We ran r2SCAN+rVV10 on amorphous Ge<sub>18</sub>As<sub>30</sub>Te<sub>52</sub> (remark: a learned potential made the glass) and found that its ρ is 5.25 g/cm3.
We ran r2SCAN+rVV10 on amorphous Hf<sub>0.66</sub>Sr<sub>0.34</sub>O<sub>1.334</sub>N<sub>0.217</sub> (remark: a learned potential made the glass) and found that its ρ is 7.678 g/cm3, its elastic modulus (E) is 97.083 GPa, its average cation coordination number is 6.099, its mean bond distance is 2.280 angstrom and its energy of formation ΔE<sub>f</sub> is -3.290 eV/atom.
We ran r2SCAN+rVV10 on CuAgBi (space group P3) and found that its mass density is 10.01 g/cm3, its E<sub>hull</sub> (compound itself excluded from the hull) is 68 meV atom⁻¹, its cohesive energy (E<sub>coh</sub>) is 3.21 eV/atom and its total DOS at the Fermi energy is 0.39 per eV per atom.
We ran r2SCAN on GdNi4Cd (space group F-43m) and found that its mass density is 9.79 g/cm3, its E<sub>hull</sub> (compound itself excluded from the hull) is -26 meV atom⁻¹, its cohesive energy (E<sub>coh</sub>) is 4.24 eV/atom and its total DOS at the Fermi energy is 0.44 per eV per atom.
We ran r2SCAN on cubic Ca1 Te2 Y1 (space group Fd-3m, #227) and found that its mass density is 5.22 g/cm3, its E<sub>hull</sub> (compound itself excluded from the hull) is 30 meV atom⁻¹, its cohesive energy (E<sub>coh</sub>) is 4.40 eV/atom and its total DOS at the Fermi energy is 0.45 per eV per atom.
When Pr24Mg7Mo (space group P4/mmm) is calculated with PBEsol, the mass density is 6.22 g/cm3, the E<sub>hull</sub> (compound itself excluded from the hull) is 97 meV atom⁻¹ and the total DOS at the Fermi energy is 1.16 per eV per atom.
We ran r2SCAN on Ba4Ca8AlPb3 (space group Cm) and found that its mass density is 3.899 g/cm3, its average distance from each atom to its closest neighbor is 3.350 angstrom, its a-axis length is 10.61 angstrom, its b-axis lattice constant is 17.97 angstrom, its cell length c is 7.281 angstrom and its β (conventional cell) is 111.4 degrees.
We ran r2SCAN+U on PrCrO4 (space group I41/amd) and found that its mass density is 4.86 g/cm3.